DFT results

With r2SCAN+rVV10, we obtain for lithium tellurite (Li₂TeO₃) (space group P2₁/c) an E_f of -1.7 eV/atom.

Calculations on Tl₂BaSnSe₄ (space group I4̄2m) with r2SCAN+rVV10 yield an E_f of -1.0 eV/atom.

Calculations on PdAsH (space group Imma) with PBEsol yield an E_f of -0.1 eV/atom.

Calculations on RbFe₂F₆ (space group Fd3̄m) with r2SCAN+rVV10 yield an E_f of -2.7 eV/atom.

With r2SCAN+U, we obtain for ScW₂O₆ (space group Pc) an E_f of -2.6 eV/atom.

With r2SCAN, we obtain for Na3AlF6 (space group P21/c) an E_f of -3.4 eV/atom. In experiments on it, the formation enthalpy is -792.76 kcal/mol (cryolite, powder, 298.15 K, HCl solution calorimetry).

With r2SCAN+rVV10, we obtain for NaBaBi (space group P6̄2m) an E_f of -1.0 eV/atom.

Calculations on Ca₂Pt₂Bi (space group C2/c) with r2SCAN yield an E_f of -0.9 eV/atom.

Calculations on LuRh₃ (space group P6₃/mmc) with r2SCAN yield an E_f of -0.6 eV/atom.

With r2SCAN, we obtain for Sr₂Cu₂I (space group P6̄m2) an E_f of -0.7 eV/atom.

Calculations on NaSrPo₃ (space group Cmcm) with r2SCAN+rVV10 yield an E_f of -0.9 eV/atom.

With r2SCAN+rVV10, we obtain for K₂GeTeS₂ (space group C2/m) an E_f of -1.0 eV/atom.

With r2SCAN+rVV10, we obtain for ThNiSi (space group I4₁md) an E_f of -0.8 eV/atom.

With r2SCAN, we obtain for BeBP₂ (space group P4̄m2) an E_f of -0.3 eV/atom.

Calculations on Li₄SiGeO₆ (space group Cm) with PBE yield an E_f of -2.2 eV/atom.

With r2SCAN, we obtain for Sr3Rh4As4 (space group R3) an E_f of -0.8 eV/atom.

Calculations on Lu₂AsH₃ (space group P3̄m1) with r2SCAN yield an E_f of -1.0 eV/atom.

Calculations on HfZrTi₂N₄ (space group P4/mmm) with PBE (remark: doubtful: it includes the strain energy of another functional's geometry) yield an E_f of -1.7 eV/atom.

With r2SCAN+rVV10, we obtain for zinc-blende ZnSe an E_f of -0.8 eV/atom. Measurements on ZnSe (F-43m) find a formation enthalpy of -163 kJ/mol.

Calculations on Ga₄SnTe₄Se (space group R3m) with r2SCAN+rVV10 yield an E_f of -0.4 eV/atom.

Calculations on TiWGe₂Si₂ (space group C2) with r2SCAN (remark: doubtful: it includes the strain energy of another functional's geometry) yield an E_f of -0.2 eV/atom.

With PET-OMAD-S (machine-learned potential), we obtain for ScInN₂ (space group I4̄2d) an E_f of -0.9 eV/atom.

Calculations on TiWRuCu (space group P4mm) with RPBE yield an E_f of 0.1 eV/atom.

With r2SCAN+U, we obtain for Li3NiSbO5 (space group P-1) an E_f of -1.9 eV/atom.

With r2SCAN+rVV10, we obtain for In₂AsSeI (space group Pmn2₁) an E_f of -0.5 eV/atom.

Calculations on AlB2-type titanium diboride (space group P6/mmm) with r2SCAN+rVV10 yield an E_f of -1.1 eV/atom. In the lab, it shows a formation enthalpy of -70 kcal/mol (298 K).

Calculations on ThSnPo (space group I4/mmm) with r2SCAN+rVV10 yield an E_f of -1.0 eV/atom.

With r2SCAN, we obtain for CaLa₂SnO₆ (space group R3̄) an E_f of -3.1 eV/atom.

With r2SCAN, we obtain for Mo₃Ga₃GeSi₂ (space group C2) an E_f of -0.2 eV/atom.

Calculations on Eu(PF₆)Cl (space group P6₃/mmc) with r2SCAN+rVV10 yield an E_f of -3.1 eV/atom.

With PBE, we obtain for BeTiN₂ (space group P3m1) an E_f of -1.2 eV/atom.

Calculations on YBi₃O₆ (space group Pmn2₁) with r2SCAN yield an E_f of -1.9 eV/atom.